| Compound | Symmetry | Functional | Remark | Result |
|---|---|---|---|---|
| LiGdF4 | I41/a | optB86b-vdW | - | total magnetic moment 7.00 μB per formula unit |
| Ag2CeYSe4 | C2/m | DFT-PBEsol | another spin order may be lower | total magnetic moment per formula unit 1.00 μB |
| Sr2CeTaO6 | C2/m | r²SCAN+rVV10 | the magnetic order is undecided | magnetic moment 1.0 μB per formula unit |
| Tl3NpCl6 | P21/c | r²SCAN+rVV10 | - | net moment per formula unit 4.0 μB |
| IrCo2 | C2/c | DFT-PBE | doubtful; another spin order may be lower | net magnetic moment 3.39 μB/formula unit |
| CuTaWO7 | C2/m | r²SCAN+rVV10 | the magnetic order is undecided | net moment 1.94 μB/formula unit |
| Au3In2Ga | Cmcm | DFT (r2SCAN) | - | net magnetisation per formula unit 0.00 μ_B |
| In2Ge2S3 | I213 | r²SCAN+rVV10 | - | magnetic moment per formula unit 0.00 μB |
| AlOF | Cmcm | DFT (r2SCAN) | - | magnetic moment per formula unit 0.00 μB |
| HfVN2 | P4/mmm | WC | doubtful; another spin order may be lower | total magnetic moment 0.92 μB/formula unit |
| ThMnNi4 | F-43m | DFT (r2SCAN) | - | magnetic moment per formula unit 5.13 μB |
| KFeNiAs2 | I-4m2 | DFT (r2SCAN) | - | magnetic moment 0.00 μB/formula unit |
| FeCo2Pd | Pmmm | DFT-PBE | another spin order may be lower | magnetic moment 6.32 μB/formula unit |
| LiNi8Ga3O16 | C2 | r²SCAN+U | - | total spin moment per formula unit 10.00 μB |
| RbEuW2O8 | C2/c | DFT (r2SCAN) | - | net magnetisation per formula unit 0.00 μ_B |
| RuRh2Co | P4/mmm | DFT (r2SCAN) | - | net magnetic moment 2.58 μB per formula unit |
| Li5Mg2Nb5Ag6Sn2 | P4/mmm | DFT (r2SCAN) | - | magnetic moment per formula unit 0.00 μB |
| RbCdFeF6 | Imma | PBE+U | - | net moment 0.00 μB/formula unit |
| LiVO2F2 | P21/c | r²SCAN+U | - | net magnetic moment 0.00 μB/formula unit |
| WO3 | Iba2 | hybrid DFT (HSE06) | - | total magnetic moment 0.00 μB/formula unit |
| Sr4Mg3Al5 | P63/mmc | r²SCAN+rVV10 | - | magnetic moment per formula unit 0.00 μB |
| Ag2GaAlO4 | Pnnm | DFT (r2SCAN) | - | magnetic moment 0.00 μB per formula unit |
| Sc4Sb2N | I4/mmm | DFT (r2SCAN) | - | magnetic moment per formula unit 1.24 μB |
| LaNiP | P63/mmc | DFT (r2SCAN) | - | net magnetisation per formula unit 0.00 μ_B |